DFT results

scandium gallium arsenide (ScGa5As) [P21/c] by r2SCAN meta-GGA => total magnetic moment 0.00 μB/formula unit
copper ruthenium oxide (Cu3RuO4) [C2/m] by r²SCANh (remark: the magnetic order is undecided) => total magnetic moment 0.00 μB/formula unit
InSb2Te4 [R-3m] by r²SCAN+rVV10 => total magnetic moment 0.00 μB/formula unit
Lu7RhGe4O20 [P1] by r2SCAN meta-GGA => total magnetic moment 0.00 μB/formula unit
CsCl-type iron monoaluminide by r2SCAN meta-GGA (remark: other calculations of this phase find no net moment) => total magnetic moment 1.80 μB/formula unit
CrV2CN2 [Fmmm] by DFT-LDA => total magnetic moment 0.00 μB/formula unit
barium nickelate [Pm-3m] by HSE06 hybrid DFT => total magnetic moment 0.00 μB/formula unit
Tb3As2S [Immm] by r2SCAN meta-GGA (remark: 4f moments left out) => total magnetic moment 0.00 μB/formula unit
LiNi2H3 [I4/mmm] by r2SCAN meta-GGA (remark: the magnetic order is undecided) => total magnetic moment 0.00 μB/formula unit
indium gallium sulfide (InGaS2) [P63mc] by r2SCAN meta-GGA => total magnetic moment 0.00 μB/formula unit
Ru2In3 [I4/mmm] by r²SCAN+rVV10 => total magnetic moment 0.00 μB/formula unit
Tm2S3 [Pnma] by HSE06 hybrid DFT (remark: 4f moments left out) => total magnetic moment 0.00 μB/formula unit